First-principles data

crystal; symmetry; method; result
IrAsO4; I41md; PET-OMat-S (machine-learned potential); lowest Γ-point phonon frequency excluding acoustic modes (imaginary reported as negative) -62.06 cm⁻¹
Mo-Rh-Pd compound MoRh2Pd; Pmmn, orthorhombic; r²SCAN; compression modulus 272 GPa